First-principles data

PBEsol run on orthorhombic Ba2HgBi2 (Ibam) finished: energy of formation = -0.8 eV per atom
r²SCAN run on tetragonal Y5BiSb4 (I4/m) finished: energy of formation = -1.3 eV per atom
r²SCAN run on orthorhombic Y2Ni7Sn3 (Cmce) finished: energy of formation = -0.4 eV per atom
r²SCAN run on tetragonal LaPdZnGe2 (I-4m2) finished: energy of formation = -0.8 eV per atom
r²SCAN run on Sr2Zn5Ga (Cmcm) finished: energy of formation = -0.3 eV per atom
PET-OMAD-S (machine-learned potential) run on Pb2Pt2SSe3 (P4mm) finished: energy of formation = -0.3 eV per atom
r²SCAN run on monoclinic RbNa2SnF8 (P2/m) finished: energy of formation = -2.7 eV per atom
r²SCAN+D4 run on orthorhombic lutetium(III) telluride (Fddd) finished: energy of formation = -1.6 eV per atom
BEEF-vdW run on monoclinic Ta2MoWSi2C6 (Cm) finished: energy of formation = 0.2 eV per atom
HSE06 run on tetragonal CdNi2Al (P4/mmm) finished: energy of formation = -0.4 eV per atom
r²SCAN run on tetragonal LaIn2Sn (P4/mmm) finished: energy of formation = -0.6 eV per atom
r²SCAN run on hexagonal Ca3AgIn3Sn2 (P-62m) finished: energy of formation = -0.6 eV per atom